First-principles data

* MgTaN2 (space group I41/amd): DFT-r2SCAN minimum plasma frequency over polarization directions 2.88 eV, flat-surface solar absorptance 42 %, luminous transmittance in daylight (200 nm film) 4 %, second-largest principal plasma energy ħω_p as a fraction of the largest 1
* CdHf(CN2)3 (space group P-6c2): DFT-r2SCAN calculated direct band gap 2.68 eV
* ordered Sc2Se0.5Te2.5 (space group Cm), freestanding sheet, 2-layer: rev-vdW-DF2 cleavage energy 0.35 J m-2
* CuAu-ordered In0.5Ga0.5P: MS2 V/N 23.1 Å3/atom